Task: estimate the r2SCAN+rVV10 result for cubic C(100)/tetragonal HfO2(001).
Answer: ideal work of separation 3.06 J/m2, minimum atom–atom distance between film and substrate 1.43 Å and interfacial dipole 1.03 eV

Q: What does DFT (r2SCAN) give for MgCuAl (Amm2)?
A: The width of the hyperbolic region is 0.00 eV and the avg. Im ε_inter for λ from 800 to 2500 nm is 81.

Q: What does r2SCAN+rVV10 with HSE06 band edges give for C2/c ZnSiO3(110) on Fm-3m ZrO2(111)?
A: The valence-band offset (ZnSiO3 minus ZrO2) is -1.02 eV and the conduction-band offset (ZnSiO3 minus ZrO2) is -0.46 eV.

Q: What does DFT (r2SCAN) give for lacunar spinel GaNb4Se8?
A: The average partial charge on gallium by Bader partitioning is 1.08 e, the average partial charge on niobium by Bader partitioning is 1.45 e and the average partial charge on selenium by Bader partitioning is -0.86 e.

Task: estimate the r2SCAN + spin-orbit coupling result for VFe5Pt6 (Cmmm).
Answer: spin contribution to the magnetization 1.08 T

Q: What does r2SCAN + spin-orbit coupling give for C9H13NO2S (P21)?
A: The spin splitting of the valence band is 0.00 meV and the spin splitting of the conduction band is 0.00 meV.

Q: What does r2SCAN+rVV10 give for K2SrSnSe4 (I-42m)?
A: The cell volume per atom is 29.4 A^3/atom.

Q: What does r2SCAN+SOC give for a Zr2TiGe2(100) slab (P4/mbm) (slab thickness = 10.4 Å)?
A: The WF is 3.52 eV.